Calculated properties

Ti3TaRh4 (space group Pmma) / r²SCAN / electron occupation of the 3d subshell per titanium atom 2.8 / Ti 3d-band center vs. E_F (occupied states) -2.40 eV / electron occupation of the 5d subshell per tantalum atom 3.9 / Ta 5d-band center vs. E_F (occupied states) -3.03 eV / electron occupation of the 4d subshell per rhodium atom 8.3 / Rh 4d-band center vs. E_F (occupied states) -3.37 eV
monoclinic Sr3Ag4Si2 (space group C2/m) / r²SCAN / electron occupation of the 4d subshell per silver atom 9.8 / Ag 4d-band center vs. E_F (occupied states) -4.94 eV / electron occupation of the 3p subshell per silicon atom 3.8 / Si 3p-band center vs. E_F (occupied states) -1.67 eV
Al4SbAs3 (space group P-43m) / r2SCAN+rVV10 / electron occupation of the 3p subshell per aluminum atom 1.8 / electron occupation of the 5s subshell per antimony atom 1.4 / occupied Sb 5s band centre relative to the VBM -9.18 eV / electron occupation of the 5p subshell per antimony atom 3.7 / occupied Sb 5p band centre relative to the VBM -2.21 eV / electron occupation of the 4s subshell per arsenic atom 1.4
tetragonal Ba2CaGa2O6 (space group I4/mmm) / r²SCAN / electron occupation of the 5p subshell per barium atom 5.8 / occupied Ba 5p band centre relative to the VBM -10.98 eV / electron occupation of the 4s subshell per gallium atom 0.5 / occupied Ga 4s band centre relative to the VBM -6.02 eV / electron occupation of the 4p subshell per gallium atom 0.8 / occupied Ga 4p band centre relative to the VBM -3.62 eV
monoclinic Pd8ZnBi2 (space group C2/m) / r²SCAN / electron occupation of the 4d subshell per palladium atom 9.4 / Pd 4d-band center vs. E_F (occupied states) -2.57 eV / electron occupation of the 3d subshell per zinc atom 10 / Zn 3d-band center vs. E_F (occupied states) -6.93 eV / electron occupation of the 6s subshell per bismuth atom 1.7 / Bi 6s-band center vs. E_F (occupied states) -11.19 eV
tetragonal Ca2RhAgC (space group P4/mmm) / r²SCAN / electron occupation of the 4d subshell per rhodium atom 8.3 / Rh 4d-band center vs. E_F (occupied states) -2.60 eV / electron occupation of the 4d subshell per silver atom 9.9 / Ag 4d-band center vs. E_F (occupied states) -4.74 eV / electron occupation of the 2p subshell per carbon atom 3.6 / C 2p-band center vs. E_F (occupied states) -2.96 eV
tetragonal Y4CuSe3 (space group I4/mmm) / r²SCAN / electron occupation of the 4d subshell per yttrium atom 2.2 / Y 4d-band center vs. E_F (occupied states) -2.66 eV / electron occupation of the 3d subshell per copper atom 9.7 / Cu 3d-band center vs. E_F (occupied states) -2.95 eV / electron occupation of the 4p subshell per selenium atom 4.6 / Se 4p-band center vs. E_F (occupied states) -4.69 eV
monoclinic K3Al2P3 (space group P2_1/m) / r2SCAN+rVV10 / electron occupation of the 3p subshell per potassium atom 6.0 / occupied K 3p band centre relative to the VBM -14.34 eV / electron occupation of the 3p subshell per aluminum atom 1.8 / electron occupation of the 3p subshell per phosphorus atom 4.3 / occupied P 3p band centre relative to the VBM -1.78 eV
orthorhombic WRh2Zn2 (space group Cmmm) / r²SCAN / electron occupation of the 5d subshell per tungsten atom 4.8 / W 5d-band center vs. E_F (occupied states) -3.03 eV / electron occupation of the 4d subshell per rhodium atom 8.4 / Rh 4d-band center vs. E_F (occupied states) -2.92 eV / electron occupation of the 3d subshell per zinc atom 10 / Zn 3d-band center vs. E_F (occupied states) -7.34 eV
orthorhombic La2AgGeSe5 (space group Cmc2_1) / r2SCAN+rVV10 / electron occupation of the 4d subshell per silver atom 9.8 / Ag 4d-band center vs. E_F (occupied states) -4.26 eV / electron occupation of the 5d subshell per lanthanum atom 1.7 / electron occupation of the 4f subshell per lanthanum atom 0.2 / La 4f-band center vs. E_F (occupied states) -2.46 eV / electron occupation of the 4s subshell per germanium atom 1.5
rhombohedral La8SnBi4Te3 (space group R-3m) / r2SCAN+rVV10 / electron occupation of the 5d subshell per lanthanum atom 2.0 / electron occupation of the 4f subshell per lanthanum atom 0.2 / La 4f-band center vs. E_F (occupied states) -1.80 eV / electron occupation of the 5s subshell per tin atom 1.4 / Sn 5s-band center vs. E_F (occupied states) -6.84 eV / electron occupation of the 5p subshell per tin atom 3.1
hexagonal Cs2K3CuAs2 (space group P6_3/mmc) / r2SCAN+rVV10 / electron occupation of the 5p subshell per cesium atom 6.0 / occupied Cs 5p band centre relative to the VBM -10.09 eV / electron occupation of the 3p subshell per potassium atom 6.0 / occupied K 3p band centre relative to the VBM -15.19 eV / electron occupation of the 3d subshell per copper atom 9.8 / occupied Cu 3d band centre relative to the VBM -2.15 eV